Computed values

r²SCAN gives Sc5Si4 (space group Pnma) a mean Bader atomic volume of scandium of 11.9 Å^3 and a mean Bader atomic volume of silicon of 27.8 Å^3. r²SCAN predicts that Sr2Pt3Au4 (space group Fmmm) has a closest Pt–Pt contact distance of 2.73 Å, a closest Au–Au contact distance of 2.75 Å and a nearest-neighbour bond length d(Sr–Au) of 3.20 Å. Measurements on PbS (Fm-3m) find a formation enthalpy of -0.5203 eV/atom (298 K). r²SCAN predicts that B1 PbS has a formation energy per atom of -0.67 eV/atom. HSE06 gives CuGeF4 (space group C2/c) (keeping the MnGeF4 lattice) a calculated bandgap energy of 2.65 eV.